Simulation summary

Cu2FeGaS4 (P222_1) was studied in DFT (r2SCAN), where its unit cell volume equals 293.6 Å³ and its number of formula units Z equals 2.
Within PET-OMAD-S (machine-learned potential), K2ClBr (C2/m) is found to have a volume of the conventional unit cell (16 atoms) of 523.4 Å³.
wolframite InTaO4 (P2/c) was studied in mBEEF, where its unit cell volume equals 146.0 Å³ and its number of atoms in the cell equals 12.
Within PET-OMAD-S (machine-learned potential), Zn4HgSeTe4 (I4mm) is found to have a cell volume V of 490.2 Å³ and a number of formula units Z of 2.
Rh2CoBi (I4/mmm) was studied in DFT-PBEsol, where its cell volume V equals 120.5 Å³ and its number of atoms in the cell equals 8.
Within r2SCAN-L, GaAsO4 (C2221) is found to have a unit cell volume (24 atoms) of 348.2 Å³.
ZnGa19Nb4PO40 (P1) was studied in DFT (r2SCAN), where its unit cell volume (Z = 1) equals 730.6 Å³.
AgHg2AlTe4 (I-42m) was studied in DFT (r2SCAN), where its cell volume V (Z = 2) equals 528.6 Å³.
MnSnF4 (C2) was studied in r2SCAN+U+rVV10, where its volume of the unit cell (24 atoms) equals 360.7 Å³ and its volume per atom equals 15.03 Å³.
HfTiN (Cmmm) was studied in DFT-PBE, where its cell volume (Z = 4) equals 167.3 Å³.
Within DFT (r2SCAN), Zr3Mn8Al (P3m1) is found to have a cell volume V (Z = 1) of 190.1 Å³.
Within SevenNet-0+D3(BJ) (machine-learned potential), Sn2SiGeO8 (Imm2) is found to have a conventional cell volume of 253.2 Å³, a number of formula units Z of 2 and a volume per atom of 10.55 Å³.
Li3Ga3As4O12 (P2_12_12) was studied in DFT (r2SCAN), where its unit cell volume equals 645.9 Å³ and its number of atoms in the cell equals 44.
Within PET-MAD-S 1.6 (machine-learned potential), Pd2Cd (P6_3/mmc) is found to have a volume of the conventional unit cell (24 atoms) of 411.5 Å³.
Within DFT (r2SCAN), TiNbZn (P6_3/mmc) is found to have a cell volume V of 96.90 Å³ and a number of atoms in the cell of 6.
K7Ga9S16 (P1) was studied in r2SCAN+rVV10, where its unit-cell volume (64 atoms) equals 1556 Å³.